Calculated properties

## Ru2Co2Ni5 (C2/m)
r2SCAN results
remark: doubtful: it includes the strain energy of another functional's geometry
ΔEf: 0.12 eV atom⁻¹

## P-6m2 InSe(0001) on P6/mmm Li3N(10-10)
r2SCAN+rVV10 results
W_sep: 0.412 J/m²
closest atomic contact across the interface: 2.54 Å
interface dipole Δ: 1.55 eV

## monoclinic bismuth sulfide (BiS2) (P21)
HSE06 results
calculated bandgap in the monolayer limit: 2.03 eV

## trigonal AlSi6As (P3m1)
r2SCAN results
density ρ: 2.70 g/cm^3
ΔE vs. competing phases: 32 meV/atom
electronic density of states at the Fermi level N(EF): 0.05 per eV per atom

## cubic Ti-Ta-Nb compound TiTa2Nb (Fm-3m)
r2SCAN results
interband ε2 at 0.5 eV: 54
interband ε2 at 0.75 eV: 36
interband ε2 at 1 eV: 24
interband ε2 at 1.25 eV: 17
interband ε2 at 1.5 eV: 12
interband ε2 at 2 eV: 10

## tetragonal Au-Li compound Au5Li (P4/mmm)
SOGGA results
remark: doubtful
density of states within about 0.2 eV of the Fermi energy: 0.241 states/eV per atom

## tetragonal BaUP2S8 (P42/mbc), evaluated at temperature T = 600 K
r2SCAN+rVV10 results
grain-interior phonon thermal conductivity parallel to a at 100 nm grain size: 0.58 W/m-K
κL along b in a single 100 nm grain: 0.58 W/m-K
grain-interior phonon thermal conductivity parallel to c at 100 nm grain size: 0.87 W/m-K

## tetragonal BaAgCuSiSe4 (I-4)
HSE06 results
calculated E_gap: 1.58 eV